Calculated properties

crystal; space group; method; result
tetragonal NbP; #109; DFT-r2SCAN; "coefficient of linear expansion at 300 K averaged over the three principal axes 5.546 ppm/K; mean Gruneisen parameter ⟨γ⟩ (300 K) 1.439; molar heat capacity at constant pressure and 300 K 43.40 J/(mol K); absolute entropy at 298.15 K 43.10 J/(mol K)"
orthorhombic Cu4IrLa; #65; DFT-r2SCAN; "energy above the hull (EAH) 0.0 meV per atom; E_coh 4.74 eV atom⁻¹; density of states at the Fermi level 0.30 per eV per atom; bare electronic specific heat coefficient γ 4.20 mJ/(mol K²); ρ 10.36 g cm⁻³; formation energy per atom including spin-orbit coupling -0.297 eV atom⁻¹"
CaPt2Au10; Fmmm; DFT-r2SCAN; "energy above the hull (EAH) 38 meV per atom; E_coh 3.87 eV atom⁻¹; density of states at the Fermi level 0.26 per eV per atom; bare electronic specific heat coefficient γ 7.9 mJ/(mol K²); ρ 16.31 g cm⁻³; formation energy per atom including spin-orbit coupling -0.200 eV atom⁻¹"
tetragonal La2Pt2Te; #127; r2SCAN+rVV10; "energy above the hull (EAH) 88 meV per atom; E_coh 5.98 eV atom⁻¹; density of states at the Fermi level 0.30 per eV per atom; bare electronic specific heat coefficient γ 3.55 mJ/(mol K²); ρ 10.63 g cm⁻³; formation energy per atom including spin-orbit coupling -1.297 eV atom⁻¹"
tetragonal Nb4TiZn; #123; DFT-r2SCAN; "energy above the hull (EAH) 100 meV per atom; E_coh 5.30 eV atom⁻¹; density of states at the Fermi level 1.28 per eV per atom; bare electronic specific heat coefficient γ 18.12 mJ/(mol K²); ρ 7.80 g cm⁻³"
melilite-type Ba2Ge2MgO7; -; DFT-r2SCAN; "heat capacity at constant volume (50 K) 53 J/(mol K); heat capacity at constant volume (100 K) 115 J/(mol K); heat capacity at constant volume (200 K) 190 J/(mol K); heat capacity at constant volume (298 K) 230 J/(mol K); heat capacity at constant volume (600 K) 276 J/(mol K); heat capacity at constant volume (1000 K) 290 J/(mol K)"
orthorhombic Ru4Ta3Ti; #47; DFT-r2SCAN; "energy above the hull (EAH) 69 meV per atom; E_coh 7.18 eV atom⁻¹; density of states at the Fermi level 0.86 per eV per atom; bare electronic specific heat coefficient γ 16.16 mJ/(mol K²); ρ 13.4 g cm⁻³; formation energy per atom including spin-orbit coupling -0.472 eV atom⁻¹"
Ba2CaS3; P-3m1; DFT-PBEsol; absolute entropy at 298.15 K 216.36 J/(mol K)